Simulation summary

Within r2SCAN meta-GGA, SrCdZn2In [Imm2] is found to have a density of 6.263 g/cm³, a mean distance to the nearest neighbour of 2.818 Å, a lattice constant a of 4.490 Å, a lattice constant b of 4.517 Å, a lattice constant c of 11.65 Å and a mean distance from the Cd site to its 5 nearest neighbours of 2.809 Å.

BaClF5 [P21/m] was studied in r2SCAN meta-GGA, where its density equals 4.11 g/cm³ and its cohesive energy equals 3.27 eV/atom.

Within r2SCAN meta-GGA, Ti3Al [P63/mmc] is found to have a density of 4.28 g/cm³, an energy above competing phases of -41 meV/atom, a cohesive energy of 4.71 eV/atom and a states at Fermi level of 0.53 per eV per atom. Experimentally, it has a density of 4.2 g/cm³.

Within r2SCAN meta-GGA, Ba2Cd2O2SeTe [P3m1] is found to have a density of 5.694 g/cm³, a mean distance to the nearest neighbour of 2.405 Å, a lattice constant a of 4.385 Å and a lattice constant c of 12.93 Å.

Within r2SCAN meta-GGA, Lu2AlGaN4 [C2/m] is found to have a density of 9.413 g/cm³, a mean distance to the nearest neighbour of 2.181 Å, a lattice constant a of 10.30 Å, a lattice constant b of 3.179 Å, a lattice constant c of 5.507 Å and a β of the conventional cell of 100.4 °.

Si0.72Mg0.28O0.842N0.585 glass was studied in r2SCAN+rVV10 (remark: a learned potential made the glass), where its density equals 2.848 g/cm³, its Young's modulus equals 146.417 GPa, its mean coordination of the cations equals 4.211, its mean bond length equals 1.804 Å and its formation energy equals -2.162 eV/atom.

Mn3V(PO4)6 [R3] was studied in r2SCAN+U, where its density equals 3.19 g/cm³.

Ca3Sb2P [P63] was studied in r2SCAN meta-GGA, where its density equals 3.653 g/cm³, its mean distance to the nearest neighbour equals 2.917 Å, its lattice constant a equals 8.200 Å, its lattice constant c equals 6.163 Å, its mean distance from P to its nearest neighbour equals 2.615 Å and its mean distance from Sb to its nearest neighbour equals 2.848 Å.